First-principles data

Q: What does r2SCAN with spin–orbit coupling give for Sr<sub>2</sub>Pd<sub>3</sub>P<sub>3</sub> (#71) (remark: The undoped crystal's own electrons and holes change the coefficient by 10 μV/K or more up to 10²¹ per cm³ at 300 K, up to 10²¹ at 600 K and up to 10²¹ at 900 K, and the second set's often at heavier doping and lower temperature too. Those values, of which some even have their sign reversed, hang on the overlap, and on giving electrons and holes the same relaxation time. r2SCAN can close a real gap)?
A: The σ<sub>a</sub>/τ (undoped, 300 K) is 260 ×10¹⁸ per Ω m s, the σ<sub>a</sub>/τ (undoped, 600 K) is 260 ×10¹⁸ per Ω m s, the σ<sub>a</sub>/τ (undoped, 900 K) is 260 ×10¹⁸ per Ω m s, the ratio of b-axis electrical conductivity to relaxation time at room temperature without doping is 230 ×10¹⁸ per Ω m s, the ratio of b-axis electrical conductivity to relaxation time at 600 K without doping is 230 ×10¹⁸ per Ω m s and the ratio of b-axis electrical conductivity to relaxation time at 900 K without doping is 230 ×10¹⁸ per Ω m s.

Q: What does r2SCAN with spin–orbit coupling give for MgRuSn4 (I4/mcm) (remark: The undoped crystal's own electrons and holes change the coefficient by 10 μV/K or more up to 10²¹ per cm³ at 300 K, up to 10²¹ at 600 K and up to 10²¹ at 900 K, and the second set's often at heavier doping and lower temperature too. Those values, of which some even have their sign reversed, hang on the overlap, and on giving electrons and holes the same relaxation time. HSE06 gives these bands no gap)?
A: The σ<sub>a</sub>/τ (undoped, 300 K) is 56 ×10¹⁸ per Ω m s, the σ<sub>a</sub>/τ (undoped, 600 K) is 58 ×10¹⁸ per Ω m s, the σ<sub>a</sub>/τ (undoped, 900 K) is 61 ×10¹⁸ per Ω m s, the c-axis electrical conductivity per relaxation time σ/τ of the undoped material at room temperature is 250 ×10¹⁸ per Ω m s, the c-axis electrical conductivity per relaxation time σ/τ of the undoped material at 600 K is 290 ×10¹⁸ per Ω m s and the c-axis electrical conductivity per relaxation time σ/τ of the undoped material at 900 K is 320 ×10¹⁸ per Ω m s.

Q: What does HSE06 with spin–orbit coupling give for Y<sub>3</sub>Ag<sub>3</sub>SnS<sub>8</sub> (#166)?
A: The σ<sub>a</sub>/τ (undoped, 600 K) is 0.00038 ×10¹⁸ per Ω m s, the σ<sub>a</sub>/τ (undoped, 900 K) is 0.021 ×10¹⁸ per Ω m s, the c-axis electrical conductivity per relaxation time σ/τ of the undoped material at 600 K is 0.00019 ×10¹⁸ per Ω m s and the c-axis electrical conductivity per relaxation time σ/τ of the undoped material at 900 K is 0.0094 ×10¹⁸ per Ω m s.

Q: What does r2SCAN with spin–orbit coupling give for niobium trisulfide-I (#2) (remark: The undoped crystal's own electrons and holes change the coefficient by 10 μV/K or more up to 10¹⁹ per cm³ at 600 K and up to 10²⁰ at 900 K, and the second set's often at heavier doping and lower temperature too. Those values, of which some even have their sign reversed, hang on the gap, and on giving electrons and holes the same relaxation time. r2SCAN usually makes a gap too narrow. HSE06 gives these bands a gap of 1.09 eV)?
A: The undoped electrical conductivity normalised by relaxation time τ (third principal axis, 300 K) is 0.00029 ×10¹⁸ per Ω m s, the undoped electrical conductivity normalised by relaxation time τ (third principal axis, 600 K) is 0.055 ×10¹⁸ per Ω m s and the undoped electrical conductivity normalised by relaxation time τ (third principal axis, 900 K) is 0.33 ×10¹⁸ per Ω m s.